We ran PBEsol on trizinc divanadate (Zn₃V₂O₈) (space group R3̄m) (+2% biaxial strain in (0001), no Poisson relaxation) and found that its strain energy is 6.434 meV per atom and its average of the two in-plane principal stresses (tension taken as positive) is 5.251 GPa.
We ran PBEsol on TaTi₃C₂Ge₂ (space group Pmm2) (ε = +1.6% along [001], all other strain components zero) and found that its strain energy is 2.951 meV per atom and its axial stress under uniaxial loading (tensile positive) is 4.318 GPa.
When HfNiAl (space group P-62m) (-2.4% uniaxial strain along [1-100]) is calculated with r2SCAN (remark: doubtful), the strain energy is 2.466 meV per atom.
When InGa2P3 (space group P3m1) (+1.6% biaxial strain in the (0001) plane, other dimensions held) is calculated with PBEsol, the strain energy is 5.661 meV per atom and the average of the two in-plane principal stresses (tension taken as positive) is 2.776 GPa.